Formula  Symmetry  Method  Remark  Result
ordered LaAuSb0.5P0.5  No. 156  GGA-PBEsol  -  unit-cell volume 143.7 Å³; number of atoms in the cell 6
LiAgCl2  No. 31  r²SCAN  -  unit-cell volume (Z = 2) 185.8 Å³
Ag2SnTeO6  No. 146  MACE-MPA-0 (machine-learned potential)  -  unit-cell volume (hexagonal axes) 433.9 Å³; number of formula units Z 3
PbGeSi4N8  No. 82  GGA-PBE  -  unit-cell volume (Z = 2) 315.4 Å³
NiCuIn2Bi4  No. 156  PET-OMat-S (machine-learned potential)  -  unit-cell volume 212.7 Å³; number of formula units Z 1
ilmenite silver antimonate  -  r²SCAN  -  unit-cell volume (hexagonal axes, 30 atoms) 415.5 Å³
Ga6S2Se2Te5  No. 12  rev-vdW-DF2  -  unit-cell volume (Z = 2) 777.9 Å³
Li2HOI  No. 62  GGA-PBE  -  unit-cell volume 392.9 Å³; number of formula units Z 4
Sr2CaRuO6  Fm-3m  SevenNet-0 (machine-learned potential)  not the ground state  unit-cell volume (Z = 4) 567.9 Å³; volume per atom 14.20 Å³
Zr7Co2Au2  No. 44  r²SCAN  -  unit-cell volume 442.2 Å³; number of formula units Z 2
MgTa2C  No. 194  r2SCAN-L  -  unit-cell volume (Z = 2) 124.9 Å³
fergusonite LaNbO4  C2/c  GGA-PBEsol  -  unit-cell volume 325.9 Å³; number of formula units Z 4; volume per atom 13.58 Å³
La3YIn4O12  No. 6  GGA-PBEsol  -  unit-cell volume 273.0 Å³; number of formula units Z 1; volume per atom 13.65 Å³
SbAlO2S  No. 99  r²SCAN  -  unit-cell volume (5 atoms) 73.41 Å³
ScTa5Ru6  No. 65  r²SCAN  -  unit-cell volume (Z = 2) 378.7 Å³
Mn6B2Si  Immm  GGA-PBEsol  -  unit-cell volume 334.9 Å³; number of formula units Z 4
BaAg2Si2  I4/mmm  HISS  -  unit-cell volume (Z = 2) 218.1 Å³; volume per atom 21.81 Å³
VMoN2  No. 164  GGA-PBE  -  unit-cell volume (4 atoms) 37.60 Å³; volume per atom 9.400 Å³
Rb2PtI6  I4/m  r2SCAN+rVV10  -  unit-cell volume 693.5 Å³; number of formula units Z 2
CaBe2(BO3)2  No. 148  r2SCAN+rVV10  -  unit-cell volume (hexagonal axes, Z = 3) 347.8 Å³; volume per atom 10.54 Å³
alpha-cristobalite silica  -  r²SCAN  -  unit-cell volume (Z = 4) 172.0 Å³
ordered Hf0.25Ti0.75O2  No. 111  SevenNet-0 (machine-learned potential)  -  unit-cell volume (12 atoms) 123.5 Å³
Hf13Cr6Fe7  R-3m  GGA-PBE  -  unit-cell volume (hexagonal axes, Z = 3) 1260 Å³
Pd5Ag3  No. 38  r²SCAN  -  unit-cell volume 251.2 Å³; number of formula units Z 2